Computed values

When C$_{10}$H$_{30}$N$_4$NiO$_6$ (P$\bar{1}$) is calculated with r2SCAN+rVV10, the mean electron mass is 43.00 electron masses.

When KLiPuS$_3$ (Cmcm) is calculated with r2SCAN, the effective density of valence states at 300 K is 1.3e+20 per cm³, the distance to the next valence band of its spin is 0.00 eV and the distance to the valence top of the other spin is 0.67 eV.

When Y$_3$Mg$_3$N (Fd$\bar{3}$m) is calculated with r2SCAN, the unscreened plasma energy of free electrons is 1.68 eV, the lowest plasmon is 11.63 eV, the plasmonic quality −ε1/ε2 at 633 nm is 0.44, the sunlight absorbed by an opaque piece is 44 %, the daylight through a 10 nm film is 39 % and the mean interband ε2 from 800 to 2500 nm is 39.

When RbPbTbBr6 (P-31c) is calculated with r2SCAN+rVV10 shifted to the HSE06 gap, the refractive index at 589 nm (across c) is 1.93 and the refractive index at 589 nm (along c) is 1.88.

We ran r2SCAN + SOC on positive charge carriers (holes) in ordered MgSnAs$_{1.5}$P$_{0.5}$ (C2) and found that its Seebeck coefficient at 900 K (doping 1e+18 per cm³) is 679 μV/K, its Seebeck coefficient at 900 K (doping 1e+19 per cm³) is 484 μV/K, its Seebeck coefficient at 900 K (doping 1e+20 per cm³) is 294 μV/K and its Seebeck coefficient at 900 K (doping 1e+21 per cm³) is 136 μV/K.

When a (011)-oriented surface of LaMg$_5$Ir$_2$ (Immm) (terminated by a half layer of Mg over Ir) is calculated with r2SCAN, the surface energy is 1.14 J/m².

We ran r2SCAN+U on La4NiCo3O12 (P-1) (at 300 K) and found that its lattice thermal conductivity is 3.8 W/(m K), its isotopically pure lattice thermal conductivity is 3.8 W/(m K), its lattice thermal conductivity in 100 nm grains is 2.9 W/(m K), its lattice thermal diffusivity is 1.3 mm²/s, its isochoric heat capacity is 2.91 MJ/(m³ K) and its heat capacity weighted anharmonic linewidth percent of frequency is 2.6.

We ran r2SCAN on Sr3Mg2Cu2As4 (P-3m1) and found that its mean longitudinal polar phonon is 25 meV.